DFT results

compound	symmetry	method	result
Co$_4$Al$_3$	I4/mmm, tetragonal	PET-OMat-S (machine-learned potential)	cell volume V (Z = 2) 170.7 Å³; volume per atom 12.19 Å³
fergusonite lanthanum orthoniobate	C2/c, monoclinic	r2SCAN meta-GGA	unit-cell volume 335.0 Å³; number of atoms in the cell 24
Fe$_2$Pd$_3$CuAl$_6$	Immm, orthorhombic	r2SCAN meta-GGA	volume of the unit cell 321.6 Å³; number of formula units Z 2
NbNi	Cmcm, orthorhombic	r2SCAN meta-GGA	cell volume V (Z = 4) 115.3 Å³
Ca$_3$Hf$_2$ZrBi$_6$	C2/m, monoclinic	HSE06 hybrid DFT	volume of the unit cell 714.3 Å³; number of formula units Z 2; volume per atom 29.76 Å³
A15 triniobium germanide	Pm-3n, cubic	MS-PBEl	unit cell volume (Z = 2) 135.3 Å³
HfNb$_3$AuIn	P1, triclinic	HSE12s	cell volume 226.2 Å³; number of formula units Z 2
Sr$_2$AgAu$_4$Si$_3$	P-4m2, tetragonal	r2SCAN meta-GGA	conventional cell volume 206.8 Å³; number of atoms in the cell 10
ScZrSi2As2	P4mm	PET-MAD-S 1.6 (machine-learned potential)	cell volume 109.7 Å³; number of atoms in the cell 6
Zr$_2$Al	I4/mcm, tetragonal	HSE06 hybrid DFT	unit cell volume 251.7 Å³; number of formula units Z 4
SrLiSb	P-6m2	AM05	conventional cell volume (Z = 1) 84.58 Å³; volume per atom 28.19 Å³
KMg$_2$Cd$_2$P$_3$	R-3m, rhombohedral	r2SCAN+rVV10	volume of the unit cell (hexagonal axes) 565.2 Å³; number of atoms in the cell 24; volume per atom 23.55 Å³
CuAu-ordered InGaSb2	P-4m2	optB86b-vdW	unit cell volume 129.4 Å³; number of formula units Z 1
AlVWO$_6$	Cmmm, orthorhombic	r2SCAN+U	conventional cell volume (Z = 4) 365.0 Å³
Na2Cu2ZrTe4	C2/m	HSE06 hybrid DFT	unit-cell volume (Z = 2) 467.8 Å³
B$_2$AsSb	P-4m2, tetragonal	PBEsol+D3	conventional cell volume (Z = 1) 63.17 Å³